Computed values

[r2SCAN meta-GGA] La2ZnGa10 in I4/mmm, (101) surface, ending in Ga over Ga, Ga, Ga and La: azimuthally averaged tensile surface stress = 1.5 N/m